Computed values

ZrTiTe6 (space group Pm) by DFT-LDA => conventional cell volume 216.4 Å³, number of atoms in the cell 8
SeO2 (space group Fm-3m) by r²SCAN+D3(BJ) => conventional cell volume 127.3 Å³, number of formula units Z 4
YNbO4 (space group P2/c) by WC => conventional cell volume (Z = 2) 144.9 Å³
TiMoSi4 (space group F222) by DFT (PBEsol) => conventional cell volume (Z = 4) 325.2 Å³, volume per atom 13.55 Å³
γ-CuI by DFT (r2SCAN) => conventional cell volume 218.1 Å³, number of atoms in the cell 8
Zn4S3Te (space group R3m) by LDA+U => conventional cell volume (hexagonal axes) 475.4 Å³, number of formula units Z 3
Na2PbSnO4 (space group P-6m2) by DFT (PBE) => conventional cell volume 132.6 Å³, number of formula units Z 1
BaSrPdAl (space group R3m) by r²SCAN+SOC => conventional cell volume (hexagonal axes) 442.2 Å³, number of atoms in the cell 12
Ni5Zn3Ga2 (space group R-3m) by DFT (r2SCAN) => conventional cell volume (hexagonal axes) 351.0 Å³, number of atoms in the cell 30, volume per atom 11.70 Å³
ScGaO3 (space group R32) by SevenNet-l3i5 (machine-learned potential) => conventional cell volume (hexagonal axes) 330.5 Å³, number of formula units Z 6
BC3N (space group P3m1) by DFT (r2SCAN) => conventional cell volume 645.6 Å³, number of atoms in the cell 80
TaIr5 (space group C2/m) by r²SCAN+rVV10 => conventional cell volume 174.7 Å³, number of atoms in the cell 12
Al3BN4 (space group R3m) by hybrid DFT (HSE06) => conventional cell volume (hexagonal axes, 24 atoms) 222.7 Å³
Li2TaOF5 (space group P3_1) by SevenNet-l3i5+D3(BJ) (machine-learned potential) => conventional cell volume (Z = 3) 296.6 Å³
W3MoSe4Te4 (space group P3m1) by rev-vdW-DF2 => conventional cell volume 275.0 Å³, number of atoms in the cell 12
BC8 C by revPBE => conventional cell volume 91.56 Å³, number of atoms in the cell 16
NaLuRhSb (space group P4222) by PET-MAD-S 1.6 (machine-learned potential) => conventional cell volume 335.1 Å³, number of formula units Z 4
K2NbO3(OH) (space group Pc) by DFT (r2SCAN) => conventional cell volume 429.8 Å³, number of atoms in the cell 32, volume per atom 13.43 Å³
RbAlPH (space group P6_3mc) by rev-vdW-DF2 => conventional cell volume 174.5 Å³, number of formula units Z 2, volume per atom 21.81 Å³
LiAuI2 (space group P-42m) by r²SCAN+D4 => conventional cell volume 267.6 Å³, number of formula units Z 2
GaBNP (space group Cm) by PET-MAD-S 1.6 (machine-learned potential) => conventional cell volume (16 atoms) 193.1 Å³, volume per atom 12.07 Å³
Cu3Ga3SiSe8 (space group P-4) by DFT (r2SCAN) => conventional cell volume 336.4 Å³, number of atoms in the cell 15
LuMoO4 (space group P2/c) by DFT (r2SCAN) => conventional cell volume 139.9 Å³, number of atoms in the cell 12
NaLiHgTe2 (space group I-4m2) by hybrid DFT (HSE06) => conventional cell volume (10 atoms) 292.6 Å³, volume per atom 29.26 Å³
shandite-type Co3Sn2S2 by DFT (PBEsol) => conventional cell volume (hexagonal axes, Z = 3) 314.6 Å³
In12Ga11Ge2P23 (space group Pm) by r²SCANh => conventional cell volume 1100 Å³, number of atoms in the cell 48
LaRh2Pt3 (space group Cmmm) by DFT-LDA => conventional cell volume (Z = 2) 208.4 Å³, volume per atom 17.37 Å³
Ca2CuAl3 (space group R-3m) by MACE-MPA-0 (machine-learned potential) => conventional cell volume (hexagonal axes, Z = 3) 364.8 Å³, volume per atom 20.27 Å³
Mg3La3Cu3As5P (space group P31m) by PET-MAD-S 1.6 (machine-learned potential) => conventional cell volume 330.2 Å³, number of atoms in the cell 15
La2FeO4 (space group I4/mmm) by DFT (r2SCAN) (remark: doubtful) => conventional cell volume 190.9 Å³, number of atoms in the cell 14, volume per atom 13.64 Å³
α-Sn (space group Fd-3m) by DFT (PBEsol) => conventional cell volume (8 atoms) 279.9 Å³
V5Cu (space group Cmmm) by optB88-vdW => conventional cell volume (12 atoms) 158.6 Å³